First-principles data

Formula, Space group, Method, Result
Na2TcI6, #148, r2SCAN+rVV10, "unit cell volume (hexagonal axes, Z = 3) 962.3 Å³"
RbAgTiF6, P312, DFT-PBEsol, unit cell volume (Z = 1) 168.9 Å³